## YSbTe in #139
r2SCAN+rVV10 results
CIELAB lightness L*: 65
a* value: -1
colour coordinate b*: -6
C*ab: 6

## Mg2GaPN4 in Pmn21
r²SCAN results
volumetric mass density: 3.89 g/cc
formation energy with respect to competing phases: 34 meV atom⁻¹
cohesive energy: 4.57 eV per atom

## MnNiGe in P-62m
r²SCAN results
PDOS(EF) of manganese 3d orbitals per eV per atom of Mn: 0.48
PDOS(EF) of nickel 3d orbitals per eV per atom of Ni: 0.53
PDOS(EF) of germanium 4s orbitals per eV per atom of Ge: 0.032
PDOS(EF) of germanium 4p orbitals per eV per atom of Ge: 0.32

## Cs3AcSb2O8 in #164
r2SCAN shifted to the HSE06 gap results
real part of the refractive index at 589 nm with the electric field perpendicular to c: 1.76
RI at 589 nm (along c): 1.80

## Zr4InC2P in #187
r²SCAN results
ρλ product along the least favorable axis: 102 ×10⁻¹⁶ Ω m²

## CaZnOSe in #29
r2SCAN shifted to the HSE06 gap results
long-wavelength refractive index: 2.18
ε∞: 4.75
RI at 589 nm: 2.28
long-wavelength birefringence: 0.088
birefringence at a wavelength of 589 nm: 0.110
Abbe no.: 15

## MgBeSi2As4 in I-4, at 600 K
r²SCAN results
frequency below which phonons contribute 50% of κL: 61 cm^-1
frequency below which phonons contribute 90% of κL: 131 cm^-1

## RhTeCl, neutral chlorine antisite on the tellurium site in a sheet, 36 atoms per supercell
HISS results
calculated HOMO-LUMO energy gap ΔEHL: 1.304 eV
net spin magnetization integrated over the cell: 1 μ_B
maximum local spin moment: 0.818 μ_B

## Ca2CrO4(IO3)2·H2O in #14
r²SCAN results
mean Bader effective charge QB of Ca: 1.68 e
mean Bader effective charge QB of Cr: 2.18 e
mean Bader effective charge QB of H: 0.63 e
mean Bader effective charge QB of I: 2.70 e
mean Bader effective charge QB of O: -1.11 e

## Sr2Pt3AuAl4 in #115
r²SCAN results
ρλ product along the least favorable axis: 27.7 ×10⁻¹⁶ Ω m²

## hexagonal C (0001)/tetragonal PbF4 (001)
r2SCAN+rVV10 results
shortest nearest-neighbor distance across the interface: 2.79 Å
interfacial dipole shift: -4.12 eV

## Ag4Au5Ga in #2
r²SCAN results
PDOS(EF) of silver 4d orbitals per eV per atom of Ag: 0.045
PDOS(EF) of gold 5d orbitals per eV per atom of Au: 0.086
PDOS(EF) of gallium 4s orbitals per eV per atom of Ga: 0.12
PDOS(EF) of gallium 4p orbitals per eV per atom of Ga: 0.48

## CuAl0.875In0.125Se2 in #122, random alloy
r²SCAN results
average nearest-neighbor distance d(Al–Se): 2.41 Å
average nearest-neighbor distance d(In–Se): 2.59 Å

## MgCrF6 in P312
r2SCAN+U results
magnetization M: 0.00 μB/atom

## MoN2F4 in #2
r2SCAN+rVV10 results
a-axis lattice constant: 3.263 Å
lattice parameter b: 4.477 Å
unit-cell edge length c: 7.582 Å
volumetric mass density: 3.028 g/cc
avg. NN distance rNN: 1.686 Å
shortest N nearest-neighbour distance: 1.093 Å

## C5H8AgBrN2 in #12
r2SCAN+rVV10 results
conduction-band effective mass at 2° from the c axis: 1.3 m_0
electron effective mass along the b axis: 2.3 m_0
electron eff. mass (2° off the (100) normal): 20 m_0

## SiZrCN in #160
MACE-MPA-0 (machine-learned potential) results
mean atomic volume: 11.0 Å3/atom

## SrAuIn3 in #107
r²SCAN results
magnetization M: 0.00 μB/atom

## potassium fluoride in #225, r²SCAN-relaxed geometry
QSGW results
calculated energy band gap: 13.15 eV
expt.: band gap 10.72 eV (NaCl structure)

## AlSiCN in #156, -1.6% [11-20] uniaxial strain
PBEsol results
strain energy Es: 3.467 meV atom⁻¹
uniaxial stress σ (positive in tension): -6.625 GPa

## In2GaNSb2 in #156
r²SCAN results
remark: doubtful
resistivity ρ at 300 K: 103.0 μΩ cm

## CaCd5Cl12 in C2/m
r2SCAN+rVV10 results
E_f: -1.65 eV per atom

## CeVSbO6 in #163
r2SCAN+U results
hole effective mass in the ab plane: 4.3 m_0
hole eff. mass (c direction): 3.4 m_0

## Mn6NiPt in #123
r²SCAN results
stiffness coefficient c11: 173 GPa
stiffness coefficient c12: 103 GPa
stiffness coefficient c13: 86.9 GPa
stiffness coefficient c33: 171 GPa
stiffness coefficient c44: 107 GPa
stiffness coefficient c66: 112 GPa